DFT results

Crystal & Space group & Theory & Volume of the conventional unit cell [Å³] & Number of formula units Z \\
\hline
cubic Hg1 K2 Se1 & Fm-3m, No. 225 & r2SCAN+rVV10 & 484.3 & 4 \\